DFT results

## YGaN2 [Pmc2_1]
LDA results
cell volume (8 atoms): 111.2 Å³
volume per atom: 13.91 Å³

## TiRu3 [P6_3/mmc]
PBEsol results
cell volume (8 atoms): 110.1 Å³

## SnSi2 [I4_1/amd]
PET-OMAD-S (machine-learned potential) results
cell volume (12 atoms): 233.5 Å³
volume per atom: 19.46 Å³

## CsRbAg2F6 [I422]
r2SCAN results
cell volume: 339.9 Å³
number of atoms in the cell: 20

## tetragonal lead titanate
r2SCAN results
cell volume (5 atoms): 66.17 Å³

## RuCoIrSi6 [I4mm]
PBE results
cell volume (Z = 2): 264.5 Å³
volume per atom: 14.69 Å³

## AlBN2 [P3m1]
PBEsol results
cell volume (Z = 1): 32.84 Å³

## Hg2SnF6 [P-1]
r2SCAN+rVV10 results
cell volume (Z = 1): 143.6 Å³

## Ga3BP4 [R3m]
r2SCAN results
cell volume (hexagonal axes, Z = 3): 434.5 Å³

## LiVF6 [Fm-3m]
r2SCAN+D3(BJ)-ATM results
cell volume: 428.3 Å³
number of atoms in the cell: 32
volume per atom: 13.38 Å³

## Ga6Al2AsP5Sb2 [Pm]
PET-OMAD-S (machine-learned potential) results
cell volume (16 atoms): 358.2 Å³
volume per atom: 22.39 Å³

## CdBe2Ge2 [P4/nmm]
r2SCAN results
cell volume: 156.0 Å³
number of formula units Z: 2
volume per atom: 15.60 Å³

## TiTaVSi6 [P2]
LDA results
cell volume (Z = 1): 119.6 Å³

## Rb2Ba2Ca3H12 [R-3]
r2SCAN results
cell volume (hexagonal axes): 994.6 Å³
number of atoms in the cell: 57
volume per atom: 17.45 Å³

## CuBiSe2 [R3m]
PBEsol results
cell volume (hexagonal axes): 319.2 Å³
number of atoms in the cell: 12
volume per atom: 26.60 Å³

## Er2Pd6Be [Fm-3m]
r2SCAN results
cell volume (Z = 4): 575.6 Å³

## Mg2WSe5 [Pnnm]
r2SCAN+rVV10 results
cell volume (Z = 4): 963.8 Å³

## ScZn2Sn2 [Cmcm]
r2SCAN results
cell volume: 393.2 Å³
number of atoms in the cell: 20

## ZnCdGa4Se8 [C2]
r2SCAN results
cell volume: 703.7 Å³
number of atoms in the cell: 28
volume per atom: 25.13 Å³

## anti-Ruddlesden–Popper Ca4As2O
HSE06 results
cell volume (14 atoms): 318.0 Å³

## NaRb2TlI6 [R-3]
r2SCAN+rVV10 results
cell volume (hexagonal axes, 30 atoms): 1262 Å³

## skutterudite rhodium triarsenide
r2SCAN+rVV10 results
cell volume: 608.6 Å³
number of formula units Z: 8

## SrTeO3 [P21/m]
PBEsol results
cell volume: 161.7 Å³
number of formula units Z: 2
volume per atom: 16.17 Å³

## Cr3MoB4 [Cm]
PET-OMat-S (machine-learned potential) results
cell volume: 142.9 Å³
number of atoms in the cell: 16